Compound & Symmetry & System & Theory & Remark & Average electron effective mass [m_0] \\
\hline
cubic Cs$_2$YbFe(CN)$_6$ & Fm$\bar{3}$m, #225 & - & r2SCAN & - & 2.00 \\
monoclinic Tl$_2$SrBe$_2$F$_8$ & C2, #5 & - & r²SCAN+rVV10 & - & 1.00 \\
rhombohedral SnTaV$_3$O$_{12}$ & R3c, #161 & - & r2SCAN & - & 2.60 \\
orthorhombic K$_2$EuNb$_5$O$_{15}$ & Pbam, #55 & - & r2SCAN & - & 27.00 \\
rhombohedral LuAuO$_2$ & R$\bar{3}$m, #166 & - & PBEsol & - & 0.60 \\
orthorhombic Ag$_2$SiSeTe$_2$ & Cmc2$_1$, #36 & - & r2SCAN & - & 0.13 \\
triclinic K$_2$ZnCr$_4$O$_{14}$·2H$_2$O & P$\bar{1}$, #2 & - & r2SCAN & - & 9.30 \\
tetragonal LiBiO$_2$ & P4/nmm, #129 & - & r²SCAN+rVV10 & - & 0.23 \\
orthorhombic CaZnO$_2$ & Pmmn, #59 & +2.4% biaxial strain in the (001) plane, other dimensions held & vdW-DF2 & - & 0.32 \\
triclinic C$_{14}$H$_{10}$ClNO$_3$S & P$\bar{1}$, #2 & - & r²SCAN+rVV10 & - & 11.00 \\
monoclinic Sr$_2$SnI$_6$ & C2/m, #12 & - & r²SCAN+rVV10 & - & 0.72 \\
trigonal Li$_2$CdSTe & P3m1, #156 & - & HSE06 & - & 0.19 \\
monoclinic Ga$_2$GeCl$_8$ & C2/m, #12 & - & r²SCAN+rVV10 & - & 1.00 \\
trigonal MgHgS$_2$ & P3m1, #156 & - & HSE06 & - & 0.16 \\
triclinic Y$_{11}$Nb$_3$O$_{24}$ & P1, #1 & - & r2SCAN & - & 14.00 \\
triclinic PN$_2$Br$_5$ & P1, #1 & - & rev-vdW-DF2 & doubtful & 1.43 \\
C18H16O4S2 & P21/c & at 4 GPa & optB86b-vdW & doubtful & 5.91 \\
monoclinic TbBiI$_6$ & C2, #5 & - & r²SCAN+rVV10 & - & 1.20 \\
monoclinic C$_5$H$_5$BO$_4$ & P2$_1$/c, #14 & -1.2% biaxial strain in the (001) plane & HSE06+D3(BJ) & doubtful & 5.02 \\
orthorhombic Al$_3$N$_2$P & Cmc2$_1$, #36 & - & HSE12s & - & 0.37 \\
monoclinic K$_2$CeYSe$_4$ & P2/m, #10 & - & r²SCAN+rVV10 & - & 2.10 \\
Pb3O2Br2 & Pnma & - & r²SCAN+rVV10 & - & 0.48 \\
NaCaTmBr6 & P-31c & - & r²SCAN+rVV10 & - & 1.40 \\
tetragonal Ag$_2$MgSiO$_4$ & I$\bar{4}$2m, #121 & - & PBEsol & - & 0.31 \\